Simulation summary

V6WCr5 in Cmmm, orthorhombic was studied in DFT-r2SCAN, where its Js equals 0.22 T and its spin polarisation P(EF) equals -31 %.

Within r2SCAN+U+rVV10, MnNp2I8 in C2/m, monoclinic is found to have a m(Mn) of 4.62 μB and a m(Np) of 3.85 μB.

Within DFT-r2SCAN, Ti2TaGe6 in C222, orthorhombic is found to have a ρλ product along the least favorable axis of 20.0 ×10⁻¹⁶ Ω m².

Hf3SnO8 in P2 was studied in DFT-r2SCAN, where its E_hull equals 34 meV per atom, its cohesive energy (E_coh) equals 7.04 eV per atom, its D_calc equals 8.90 g cm⁻³ and its DFT+SOC formation energy equals -3.280 eV per atom.

Bi2ZnF12 in P-1, triclinic was studied in DFT-HSE06, where its calculated VBM–CBM gap equals 4.30 eV.

Within DFT-r2SCAN, Y3Ag(011) in Pnma, orthorhombic is found to have a γ_surf of 1.14 J/m².

ordered Zr2Se0.5S0.5 in C2/m, monoclinic was studied in optB88-vdW, where its DOS within ~0.4 eV of EF equals 0.614 states/eV per atom.

BaMo2O4(PO4)2 in P21/c was studied in DFT-r2SCAN, where its average phonon frequency of the Ba atoms equals 85 cm-1, its average phonon frequency of the Mo atoms equals 273 cm-1, its average phonon frequency of the P atoms equals 637 cm-1 and its average phonon frequency of the O atoms equals 496 cm-1.

HfZrNiSi2 in C2/m, monoclinic was studied in DFT-r2SCAN, where its optical reflectivity R at 450 nm equals 44 %, its optical reflectivity R at 550 nm equals 48 %, its optical reflectivity R at 633 nm equals 53 % and its optical reflectivity R at 650 nm equals 53 %.

Zr2TiPt4Sb4 in I-42m, tetragonal was studied in DFT-r2SCAN, where its εs equals 19.7.

Within DFT-HSE06, CaU(PO4)2 in Pnma, orthorhombic is found to have a calculated lowest direct bandgap of 3.27 eV.

Within DFT-r2SCAN, Ni14IrGa in Amm2 is found to have a Js of 0.66 T and a spin polarisation P(EF) of -64 %.

Within r2SCAN+U, Rh2O3(II)-type Fe2O3 is found to have a bulk modulus of 215 GPa. Measurements on Fe2O3 (hematite, R-3c) find a bulk modulus of 206.6 GPa (298 K, adiabatic).

TiNb5Ru10B4 in P4/m, tetragonal was studied in DFT-r2SCAN, where its imaginary part of the interband dielectric function at 0.5 eV equals 18, its imaginary part of the interband dielectric function at 0.75 eV equals 8.9, its imaginary part of the interband dielectric function at 1 eV equals 9.9, its imaginary part of the interband dielectric function at 1.25 eV equals 22, its imaginary part of the interband dielectric function at 1.5 eV equals 25 and its imaginary part of the interband dielectric function at 2 eV equals 33.

CsInO2 in R-3m, rhombohedral was studied in DFT-r2SCAN, where its volume equals 17.0 A^3/atom.

Within r2SCAN+rVV10, Rb4CaU3S12 in Im-3m, cubic is found to have an occupied S 3p band center relative to the valence band maximum of -2.07 eV.